DFT results

According to r2SCAN with HSE06 band edges, a native oxygen interstitial (Oᵢ) in BiYO₃ (space group Pnma) (in the growth limit that most favours this defect) (remark: further charges may be stable) has a formation energy with Fermi level at valence band top (charge 0) of 2.00 eV and a formation energy with Fermi level at valence band top (charge -2) of 3.71 eV. According to r2SCAN with HSE06 band edges, substitutional phosphorus on the carbon site (P_{C}) in 15R-silicon carbide (3a site, fractional coordinates 0, 0, 0.32, growth limit where the defect forms most readily) has a formation energy with Fermi level in mid gap of 1.36 eV. According to r2SCAN+U, PuCuAg₂O₆ (space group C2/m) has a formation energy of -1.29 eV/atom. At the HISS level, Ta8Co2AlGa (space group P422) (-3% biaxial strain in the (001) plane) shows a calculated band gap of 0.00 eV. According to r2SCAN+rVV10 with HSE06 band edges, substitutional chlorine on the oxygen site (Cl_{O}) in stibioclaudetite (SbAsO₃) (on the 4e position, fractional coordinates 0.02, 0.59, 0.67) (remark: further charges may be stable) has a zero phonon line (hole capture at charge -1) of 2.67 eV, a relaxation energy (hole capture at charge -1) of 1.35 eV, a mean phonon energy (hole capture at charge -1) of 31 meV, a classical barrier to nonradiative capture (hole capture at charge -1) of 0.32 eV, an emission peak if radiative (hole capture at charge -1) of 1.32 eV and an emission width at 300 K (hole capture at charge -1) of 0.66 eV. According to r2SCAN shifted to the HSE06 gap, SmPm₄N₅ (space group I4) (remark: 4f levels left out) has a calculated onset above band gap of 0.16 eV, an onset of direct absorption at 10 per μm of 1.07 eV, a direct absorption at 589 nm of 25 per μm and an efficiency of an ideal solar cell 0.5 μm thick by direct absorption of 18.4 %. At the HSE06 level, SrBa₂As₂ (space group P3̄m1) (under biaxial strain of +0.75% in the (0001) plane) shows a calculated smallest direct gap of 1.110 eV, an energy relative to the unstrained cell of 0.728 meV/atom and a mean in-plane stress, positive in tension of 0.431 GPa. According to r²SCAN, shandite-type Pb₂Pd₃S₂ has a magnetic moment of 0.00 μB/atom. At the PET-OMAD-S (machine-learned potential) level, Ir₂NbTaLa (space group I4̄m2) shows an elastic constant C44 of 33.96 GPa, a Poisson's ratio (Hill average) of 0.366, a longitudinal speed of sound in a polycrystal of 4.148 km/s, a transverse speed of sound in a polycrystal of 1.907 km/s and an elastic Debye temperature of 232.5 K. At the HSE06+SOC level, IrSbSe₄ (space group C2/m) shows a undoped Seebeck coefficient with scattering by density of states (600 K) of 588 μV/K and a undoped Seebeck coefficient with scattering by density of states (900 K) of 424 μV/K. At the HSE06+SOC level, holes in Ge₄SeS₃ (space group Pm) shows a Seebeck coefficient at 900 K (doping 1e+18 per cm³) of 645 μV/K, a Seebeck coefficient at 900 K (doping 1e+19 per cm³) of 498 μV/K, a Seebeck coefficient at 900 K (doping 1e+20 per cm³) of 306 μV/K and a Seebeck coefficient at 900 K (doping 1e+21 per cm³) of 137 μV/K. According to r2SCAN+rVV10 with HSE06 band edges, O vacancy in Pd(IO3)2 (space group Pbca) (site 8c at 0.18 -0.01 0.45) has an emission width at 300 K (hole capture at charge -1) of 0.40 eV. According to r2SCAN+rVV10, B-tantalum pentoxide (space group C2/c) has a magnetic moment of 0.00 μB/atom. According to r2SCAN+SOC, holes in TaRhCa₂O₆ (space group P2₁/c) (remark: The undoped crystal's own electrons and holes change the coefficient by 10 μV/K or more up to 10¹⁸ per cm³ at 900 K, and the second set's often at heavier doping and lower temperature too. Those values hang on the gap, and on giving electrons and holes the same relaxation time. r2SCAN usually makes a gap too narrow. HSE06 gives these bands a gap of 2.93 eV; The holes are so heavy that they may hop rather than move in bands, which the calculation assumes) has a highest power factor over relaxation time (300 K) of 16 ×10¹⁰ W/(m K² s), a highest power factor over relaxation time (600 K) of 24 ×10¹⁰ W/(m K² s) and a highest power factor over relaxation time (900 K) of 28 ×10¹⁰ W/(m K² s). According to r2SCAN+D4, the (0001) facet of As₃Te₄ (space group R3̄m) has a surface energy of 0.17 J/m2. According to HSE06, substitutional iodine on the selenium site (I_{Se}) in silver hexaselenohypodiphosphate (space group P2₁2₁2₁) (Wyck. 4a, frac. coords. 0.21 0.88 0.74) has a transition level above valence band (+1/0) of 0.80 eV, a transition level below conduction band (+1/0) of 1.08 eV, a transition level above valence band (0/-1) of 0.94 eV and a transition level below conduction band (0/-1) of 0.94 eV. At the r2SCAN+U level, Na2Cu2PoO6 (space group C2/m) shows a sizes of spin moments (with spin-orbit coupling, Cu) of 0.68 μB. At the r2SCAN+U level, MnAs₂O₄ (space group P4₂/mbc) (T/K = 600) shows a lattice thermal conductivity (a) of 1.5 W/(m K), a lattice thermal conductivity (b) of 1.5 W/(m K) and a lattice thermal conductivity (c) of 2.9 W/(m K). According to r2SCAN+rVV10, La6PSe2S3 (space group C2/m) has a daylight through a 10 nm film of 79 %, a width of hyperbolic range of 0.00 eV and a mean interband ε2 from 800 to 2500 nm of 6.7. At the r2SCAN with HSE06 band edges level, substitutional sulfur on the phosphorus site (S_{P}) in monoclinic zinc diphosphide (Wyckoff position 4e (0.38, 0.57, 0.72), at the chemical potential limit most favorable to the defect) shows a formation energy with Fermi level in mid gap of 1.68 eV. At the r2SCAN+rVV10 with HSE06 band edges level, SrZrN₂(101̄4) on PbTe(110) shows a valence offset (film less substrate) of 0.237 eV and a conduction offset (film less substrate) of 0.999 eV. According to r2SCAN+rVV10, TiC(100) with a HfSiS(001) overlayer has a work of separation of 0.46 J/m², a shortest distance across of 3.07 Å and a contact potential of 0.09 eV. According to r²SCAN, Ti₄C₂O (space group C2/m) has an elastic constant (C46) of -31.3 GPa. At the GGA-PBEsol level, Li₂ClBr (space group R3̄m) shows a lowest optical phonon at the zone centre (negative if imaginary) of 92.52 cm⁻¹, a mean electronic relative permittivity of 3.337, a long-wavelength refractive index (mean over directions) of 1.827 and a birefringence (extraordinary less ordinary index) of -0.010. At the r²SCAN level, PtPd₂Ni (space group C2/m) shows a quadrupole coupling size (Pd) of 32.4 MHz and a highest NQR line (Pd) of 9.69 MHz. According to r2SCAN+SOC, Sc2GeS4 (space group Pnma) has a undoped carriers of each sign (900 K) of 3e+16 per cm³. At the r²SCAN level, InZn₃Pd₆ (space group P2₁/m) shows a formation energy of -0.55 eV/atom. According to PBEsol+DMFT at 600 K with a fixed double counting, niobium trisulfide-HP has a magnetic ions' share of the states at the poorer edge of the gap by DMFT, taken as 0 if there is no gap or a wide band sets it of 0.00 %. At the DD-RSH-CAM level, S on Zn's site in wurtzite ZnS (space group P63mc) shows a transition level above valence band (0/-1) of 2.46 eV, a transition level below conduction band (0/-1) of 1.70 eV, a transition level above valence band (-1/-2) of 2.92 eV and a transition level below conduction band (-1/-2) of 1.23 eV. At the BLYP level, ZnCa₂S₃ (space group P3̄m1) shows a volume of 22.0 Å³/atom. At the r²SCAN level, VTiC (space group Pmn2₁) shows a resistivity at 300 K of 32.8 μΩ cm. According to r²SCAN, FrOCN (space group Ima2) has a bulk modulus of 18 GPa.